rocksalt CdS | HSE06 + spin-orbit coupling | undoped conductivity over relaxation time (900 K): 0.020 ×10¹⁸ per Ω m s
GaAlP$_2$ [R3m] | r2SCAN + spin-orbit coupling | undoped conductivity over relaxation time (900 K): 0.00015 ×10¹⁸ per Ω m s
Li$_2$CuAs [P6$_3$/mmc] | r2SCAN + spin-orbit coupling (remark: The undoped crystal's own electrons and holes change the coefficient by 10 μV/K or more up to 10²¹ per cm³ at 300 K, up to 10²¹ at 600 K and up to 10²¹ at 900 K, and the second set's often at heavier doping and lower temperature too. Those values hang on the overlap, and on giving electrons and holes the same relaxation time. r2SCAN can close a real gap. HSE06 gives these bands no gap) | undoped conductivity over relaxation time (a, 300 K): 110 ×10¹⁸ per Ω m s | undoped conductivity over relaxation time (a, 600 K): 110 ×10¹⁸ per Ω m s | undoped conductivity over relaxation time (a, 900 K): 120 ×10¹⁸ per Ω m s | undoped conductivity over relaxation time (c, 300 K): 45 ×10¹⁸ per Ω m s | undoped conductivity over relaxation time (c, 600 K): 46 ×10¹⁸ per Ω m s | undoped conductivity over relaxation time (c, 900 K): 48 ×10¹⁸ per Ω m s
GeSe [R-3m] | r2SCAN + spin-orbit coupling (remark: The undoped crystal's own electrons and holes change the coefficient by 10 μV/K or more up to 10¹⁹ per cm³ at 300 K, up to 10²⁰ at 600 K and up to 10²⁰ at 900 K, and the second set's often at heavier doping and lower temperature too. Those values, of which some even have their sign reversed, hang on the gap, and on giving electrons and holes the same relaxation time. r2SCAN usually makes a gap too narrow. HSE06 gives these bands a gap of 0.23 eV) | undoped conductivity over relaxation time (a, 300 K): 0.43 ×10¹⁸ per Ω m s | undoped conductivity over relaxation time (a, 600 K): 3.2 ×10¹⁸ per Ω m s | undoped conductivity over relaxation time (a, 900 K): 7.8 ×10¹⁸ per Ω m s | undoped conductivity over relaxation time (c, 300 K): 0.37 ×10¹⁸ per Ω m s | undoped conductivity over relaxation time (c, 600 K): 2.2 ×10¹⁸ per Ω m s | undoped conductivity over relaxation time (c, 900 K): 4.7 ×10¹⁸ per Ω m s
Th3P4-type Hf$_3$N$_4$ | HSE06 + spin-orbit coupling | undoped conductivity over relaxation time (900 K): 7.9e-05 ×10¹⁸ per Ω m s
AgGe$_2$As$_3$ [Cc] | HSE06 + spin-orbit coupling | undoped conductivity over relaxation time (third, 300 K): 3.8 ×10¹⁸ per Ω m s | undoped conductivity over relaxation time (third, 600 K): 5.6 ×10¹⁸ per Ω m s | undoped conductivity over relaxation time (third, 900 K): 7.8 ×10¹⁸ per Ω m s
BaZnBi$_2$ [I4/mmm] | HSE06 + spin-orbit coupling | undoped conductivity over relaxation time (300 K): 77 ×10¹⁸ per Ω m s | undoped conductivity over relaxation time (600 K): 94 ×10¹⁸ per Ω m s | undoped conductivity over relaxation time (900 K): 120 ×10¹⁸ per Ω m s
Bi2OSe2 [Cmc21] | r2SCAN + spin-orbit coupling (remark: The undoped crystal's own electrons and holes change the coefficient by 10 μV/K or more up to 10¹⁸ per cm³ at 600 K and up to 10¹⁹ at 900 K, and the second set's often at heavier doping and lower temperature too. Those values, of which some even have their sign reversed, hang on the gap, and on giving electrons and holes the same relaxation time. r2SCAN usually makes a gap too narrow. HSE06 gives these bands a gap of 0.79 eV) | undoped conductivity over relaxation time (a, 300 K): 1.1e-05 ×10¹⁸ per Ω m s | undoped conductivity over relaxation time (a, 600 K): 0.011 ×10¹⁸ per Ω m s | undoped conductivity over relaxation time (a, 900 K): 0.14 ×10¹⁸ per Ω m s | undoped conductivity over relaxation time (b, 300 K): 1.1e-05 ×10¹⁸ per Ω m s | undoped conductivity over relaxation time (b, 600 K): 0.011 ×10¹⁸ per Ω m s | undoped conductivity over relaxation time (b, 900 K): 0.14 ×10¹⁸ per Ω m s